PbSnP2 in P-6m2 by LDA => cell volume 104.5 Å³, number of atoms in the cell 4
LiGe2VO6 in C2/c by r²SCAN+U+rVV10 => unit cell volume (40 atoms) 424.8 Å³, volume per atom 10.62 Å³
Zn2SSe in R3m by Stillinger-Weber (force field) => cell volume (hexagonal axes) 257.1 Å³, number of formula units Z 3
B2 RuAl in Pm-3m by r2SCAN => cell volume V (Z = 1) 26.53 Å³
Mn4K2S5 in C2/m by r2SCAN => unit-cell volume (22 atoms) 544.7 Å³, volume per atom 24.76 Å³
RuZr2Si2 in Immm by AM05 => conventional cell volume (10 atoms) 164.2 Å³
TiNa2O3 in C2/c by r²SCAN+rVV10 => unit cell volume (Z = 4) 313.2 Å³, volume per atom 13.05 Å³
Al3NbTi2 in P-3m1 by PBEsol => cell volume 96.50 Å³, number of atoms in the cell 6
ZnNi2Se3 in P-3m1 by r2SCAN => cell volume 209.6 Å³, number of formula units Z 2
Al3S4 in Fd-3m by r²SCAN+D4 => cell volume V 993.7 Å³, number of atoms in the cell 56
CaBeO4H4 in I222 by HSE06 => unit cell volume (Z = 2) 164.0 Å³
AlSbAs2 in Cm by PET-OMAD-S (machine-learned potential) => unit cell volume 176.9 Å³, number of formula units Z 2
AlCa2AgTe4 in I-42m by r²SCAN+rVV10 => cell volume 586.0 Å³, number of formula units Z 2
WBaF6 in R-3m by r2SCAN (remark: doubtful: a missing or small moment may come from starting with too little spin, or none) => unit cell volume (hexagonal axes, 24 atoms) 356.9 Å³
NbSn2TiSe8 in P3m1 by r²SCAN+rVV10 => cell volume V (Z = 1) 291.3 Å³, volume per atom 24.28 Å³
Be2Pb3S3Se2 in R-3m by HISS => unit cell volume (hexagonal axes, 30 atoms) 634.1 Å³, volume per atom 21.14 Å³